First-principles data

RbMn2ScS4 (Cmme) by r²SCAN+rVV10 -> magnetic moment 0.00 μB/atom
RaHBr (P-6m2) by r2SCAN -> magnetic moment 0.00 μB/atom
HgSb2O6 (P-31m) by HSE06 -> magnetic moment 0.00 μB/atom
CaIn2As2 (R-3m) by PBE -> magnetic moment 0.00 μB/atom
AgAsF6 (R-3) by r²SCAN+U -> magnetic moment 0.00 μB/atom
CsCdAlTe3 (P2221) by r2SCAN -> magnetic moment 0.00 μB/atom
BaYCuS3 (Cmcm) by HSE06 -> magnetic moment 0.00 μB/atom
ZrMoF6 (I4/mmm) by r2SCAN -> magnetic moment 0.00 μB/atom